formula  symmetry  method  result
Mg2CdZnO4  P4mm  MACE-MPA-0 (machine-learned potential)  unit cell volume 88.82 Å³; number of formula units Z 1
Heusler Co2MnSi  Fm-3m  SevenNet-0 (machine-learned potential)  unit cell volume 178.5 Å³; number of formula units Z 4; volume per atom 11.16 Å³
ZrGeSi$_{2}$O$_{8}$  #156  rigid-ion Morse (force field)  volume of the conventional unit cell (12 atoms) 257.7 Å³; volume per atom 21.47 Å³
KBiFe$_{2}$O$_{5}$  #143  r2SCAN+U  unit cell volume 279.0 Å³; number of atoms in the cell 18
Na$_{2}$PtO$_{2}$  #71  DFT (PBEsol)  unit cell volume 136.1 Å³; number of formula units Z 2; volume per atom 13.61 Å³
CsCrS$_{2}$  #166  PET-OMat-S (machine-learned potential)  volume of the unit cell (hexagonal axes, Z = 3) 280.1 Å³
TlPbI3  Cmcm  MACE-MPA-0 (machine-learned potential)  cell volume (Z = 4) 875.9 Å³
PdPtBr4  P2/c  HSE06+D3  conventional cell volume 319.8 Å³; number of atoms in the cell 12
In$_{2}$Ga$_{2}$AlSb$_{5}$  #119  DFT (PBEsol)  unit cell volume 620.0 Å³; number of atoms in the cell 20
RbGaO$_{2}$  #64  r2SCAN meta-GGA  conventional cell volume 559.0 Å³; number of formula units Z 8; volume per atom 17.47 Å³
KInAt$_{4}$  #121  r2SCAN meta-GGA  unit cell volume (12 atoms) 631.3 Å³; volume per atom 52.61 Å³
hexagonal Na3Bi  P63/mmc  SevenNet-l3i5 (machine-learned potential)  cell volume V (Z = 2) 254.1 Å³
LiCa$_{2}$CuSb$_{4}$  #6  r2SCAN+rVV10  cell volume (Z = 1) 194.5 Å³
Zr$_{3}$NbC$_{4}$  #166  r2SCAN meta-GGA  conventional cell volume (hexagonal axes, Z = 3) 301.7 Å³
Na$_{2}$SrSiO$_{4}$  #121  OFR2  unit cell volume 207.9 Å³; number of formula units Z 2
Nd$_{4}$ZnTe$_{3}$  #221  r2SCAN+rVV10  volume of the unit cell (8 atoms) 247.0 Å³
Na (elemental sodium)  #229  optB86b-vdW  volume of the conventional unit cell (2 atoms) 73.14 Å³
SrPd  #221  r2SCAN meta-GGA  cell volume 50.86 Å³; number of atoms in the cell 2
InGaAlP$_{3}$  #8  GFN1-xTB (tight binding)  unit-cell volume 276.9 Å³; number of atoms in the cell 12; volume per atom 23.07 Å³
orthorhombic praseodymium scandium oxide  -  r2SCAN meta-GGA  volume of the unit cell (Z = 4) 263.0 Å³; volume per atom 13.15 Å³
SnTeS$_{4}$  #2  r2SCAN+D3(BJ)  volume of the conventional unit cell (Z = 4) 576.0 Å³
ScInO2  P63/mmc  MACE-MPA-0 (machine-learned potential)  unit cell volume 118.2 Å³; number of formula units Z 2
Cu$_{2}$MgSiS$_{4}$  #121  r2SCANh  unit-cell volume (16 atoms) 297.8 Å³; volume per atom 18.61 Å³
IrCuZn4  P4/mmm  BLYP  volume of the unit cell (6 atoms) 108.7 Å³